DFT results

Ga8Al3 (C2/m) / r²SCAN / width of hyperbolic range 0.00 eV / mean interband ε2 from 800 to 2500 nm 93
SrYAg2 (Amm2) / r²SCAN / width of hyperbolic range 0.00 eV / mean interband ε2 from 800 to 2500 nm 38
Sc3Au2Al (P4/mmm) / r²SCAN / width of hyperbolic range 0.00 eV / mean interband ε2 from 800 to 2500 nm 28
Ba2Au6ZnSn (C2/m) / r²SCAN / width of hyperbolic range 0.00 eV / mean interband ε2 from 800 to 2500 nm 41
AcIrSbO (P4/nmm) / r²SCAN / width of hyperbolic range 0.39 eV / mean interband ε2 from 800 to 2500 nm 6.2
V2PdC (P63/mmc) / r²SCAN / width of hyperbolic range 0.00 eV / mean interband ε2 from 800 to 2500 nm 45
Mg2Au4AlSn (R-3m) / r²SCAN / width of hyperbolic range 0.00 eV / mean interband ε2 from 800 to 2500 nm 62
Sr2Zn4GaAl3 (P-4m2) / r²SCAN / width of hyperbolic range 0.00 eV / mean interband ε2 from 800 to 2500 nm 20